Q: What does r2SCAN + SOC give for hole-type charge carriers in BaYAgSe2S [Cmcm]?
A: The 600 K Seebeck coefficient when doped to 1e+18 carriers per cubic centimeter is 574 μV/K, the 600 K Seebeck coefficient when doped to 1e+19 carriers per cubic centimeter is 379 μV/K, the 600 K Seebeck coefficient when doped to 1e+20 carriers per cubic centimeter is 204 μV/K and the 600 K Seebeck coefficient when doped to 1e+21 carriers per cubic centimeter is 90 μV/K.

Task: estimate the rVV10 result for C5H4Br2OS2 [C2/c] (at 3 GPa) (remark: without LO-TO splitting).
Answer: top zone-centre optical mode 3137 cm⁻¹